Simulation summary

crystal; symmetry; theory; volume [Å³ per atom]
C12H8CdN2O5; P-1; r²SCAN+rVV10; 9.7
Mg3Zn2O5; I4/mmm; rigid-ion Morse (force field); 9.3
BiSbF; P-1; r²SCAN+rVV10; 24.9
VPtNi; P-6m2; PET-OMat-S (machine-learned potential); 13.2